Computed values

## Hg2Zn3S4Se (Imm2)
r²SCAN results
unit cell volume (20 atoms): 451.4 Å³

## TaPt2 (Cmcm)
r²SCAN results
unit cell volume (12 atoms): 193.2 Å³
volume per atom: 16.10 Å³

## Pb₂GeO₄ (Fddd, #70)
HSE06 results
unit cell volume (Z = 8): 926.9 Å³

## tetragonal TlSe (I4/mcm, #140)
optB88-vdW results
unit cell volume: 470.1 Å³
number of formula units Z: 8

## TiCrN2 (Imma)
PBEsol results
unit cell volume (32 atoms): 284.6 Å³
volume per atom: 8.894 Å³

## La2CrSi2 (C2/m)
r²SCAN results
unit cell volume (20 atoms): 472.0 Å³
volume per atom: 23.60 Å³

## NaNi3Te2O12 (P-3)
r²SCAN results
unit cell volume (18 atoms): 199.3 Å³

## In₂Te (Immm, #71)
PBEsol results
unit cell volume: 198.8 Å³
number of formula units Z: 2

## Ba₃Ca (P4/mmm, #123)
r²SCAN results
unit cell volume: 240.2 Å³
number of formula units Z: 1
volume per atom: 60.05 Å³

## LuPt₂Si₂ (I4/mmm, #139)
r²SCAN+rVV10 results
unit cell volume: 165.5 Å³
number of atoms in the cell: 10

## HfTa₃Al₂C₂ (P3m1, #156)
r²SCAN results
unit cell volume (Z = 1): 117.9 Å³
volume per atom: 14.74 Å³

## LiHf(CN₂)N (R3̄m, #166)
r²SCAN results
unit cell volume (hexagonal axes, 36 atoms): 416.2 Å³

## GaScIn₂N₄ (I4̄m2, #119)
HSE06 results
unit cell volume (16 atoms): 184.5 Å³

## MoB (P2₁/m, #11)
r²SCAN results
unit cell volume (Z = 6): 124.0 Å³
volume per atom: 10.33 Å³

## Y₂WO₆ (P2₁, #4)
PBE results
unit cell volume (18 atoms): 244.3 Å³

## Ho3GaTe2 (C2/m)
r²SCAN+rVV10 results
unit cell volume: 658.1 Å³
number of formula units Z: 4
volume per atom: 27.42 Å³

## GaAlP₂ (R3m, #160)
MACE-MPA-0 (machine-learned potential) results
unit cell volume (hexagonal axes): 250.0 Å³
number of formula units Z: 3
volume per atom: 20.83 Å³

## In₄Sb₃As (P4̄3m, #215)
PBE results
unit cell volume (8 atoms): 277.9 Å³

## Fe₃Si (Fm3̄m, #225)
PBE+D3 results
unit cell volume (Z = 4): 170.7 Å³

## NiTa₂O₆ (P4₂/mnm, #136)
r²SCANh results
unit cell volume (18 atoms): 202.1 Å³

## CsKTe₃ (Cmc2₁, #36)
PET-OMAD-S (machine-learned potential) results
unit cell volume: 794.9 Å³
number of atoms in the cell: 20

## rock-salt VN (Fm3̄m, #225)
r²SCAN results
unit cell volume (Z = 4): 71.36 Å³

## Cd(OH)₂·H₂O (Cm, #8)
r²SCAN+D4 results
unit cell volume: 140.5 Å³
number of atoms in the cell: 16

## PTeSe₃ (P2₁/c, #14)
r²SCAN+rVV10 results
unit cell volume (Z = 4): 585.8 Å³
volume per atom: 29.29 Å³